compound & space group & system & functional & remark & result \\
\hline
Lu2AsO2 & I4/mmm, tetragonal & - & DFT (r2SCAN) & - & elastic modulus C33 157.7 GPa; elastic modulus C44 9.45 GPa; Poisson's ratio (Hill) 0.348 \\
BaGdCl5 & C2/c, monoclinic & - & r2SCAN+rVV10 & - & cell volume per atom 26 A^3/atom \\
SrNbO3 & I4/mcm & - & DFT (r2SCAN) & - & elastic shear modulus 83 GPa \\
Cd2Hg2S3Se & Pmm2, orthorhombic & - & hybrid DFT (HSE06) & - & calculated energy gap 1.0 eV \\
Ca2Pd15Ag2 & R-3m & - & DFT (r2SCAN) & - & DOS at EF 1.00 per eV per atom \\
HfZrTi2Se8 & - & sheet, -0.5% uniaxial strain in its plane, at right angles to a shortest lattice vector & N12-SX & - & calculated energy gap 0.6 eV \\
Cu2ZnSnSeS3 & P1, triclinic & - & r2SCAN + spin-orbit coupling & The undoped crystal's own electrons and holes change the coefficient by 10 μV/K or more up to 10¹⁹ per cm³ at 600 K and up to 10¹⁹ at 900 K, and the second set's often at heavier doping and lower temperature too. Those values, of which some even have their sign reversed, hang on the gap, and on giving electrons and holes the same relaxation time. r2SCAN usually makes a gap too narrow. HSE06 gives these bands a gap of 1.16 eV & intrinsic Seebeck coefficient at 300 K with DOS scattering -615 μV/K; intrinsic Seebeck coefficient at 600 K with DOS scattering -290 μV/K; intrinsic Seebeck coefficient at 900 K with DOS scattering -185 μV/K \\
MnCo6Al5(010) slab & Cmmm, orthorhombic & - & DFT (r2SCAN) & - & specific surface energy 2.1 J/m2 \\
Sm2RuGe2 & C2/m, monoclinic & - & DFT (r2SCAN) & - & resistivity × MFP, worst axis 41.6 ×10⁻¹⁶ Ω m²; transport spin polarisation 23 % \\
calcium magnesium nitride & P-3m1, trigonal & at T = 600 K & DFT (r2SCAN) & - & median mean free path of heat-carrying phonons 9.6 nm; thermal-conductivity-weighted median phonon group velocity 5.2 km s⁻¹; median heat-carrier lifetime 1.8 ps \\
La0.5Bi0.5AlO3/KSbO3 heterojunction on a (001) NdGaO3 substrate & - & - & a dielectric-dependent hybrid + spin-orbit coupling & - & valence band step from KSbO3 to La0.5Bi0.5AlO3 0.934 eV; calculated band gap of La0.5Bi0.5AlO3 4.522 eV; calculated band gap of KSbO3 1.944 eV \\
KLaTe2 & R3m & - & hybrid DFT (HSE06) & - & calculated minimum direct band gap 2.877 eV \\
La3IrNi2Pb3 & P-62m, hexagonal & (0001)-plane biaxial strain: -0.75% & DFT (r2SCAN) & - & cell volume per atom 23 A^3/atom \\
SnS2O6F2 & P2_1/c, monoclinic & - & r2SCAN+rVV10 & - & elastic shear modulus 11 GPa; elastic modulus 29 GPa \\
Ni5SnS & P4/mmm & - & DFT (r2SCAN) & - & DOS at EF 0.63 per eV per atom \\
Ra2NpAmO6 & Fm-3m & - & r2SCAN shifted to the HSE06 gap & - & direct contribution to the absorption coefficient at 589 nm 0.00 per μm; ideal solar cell efficiency η (thickness L = 0.5 μm, direct absorption) 9.6 % \\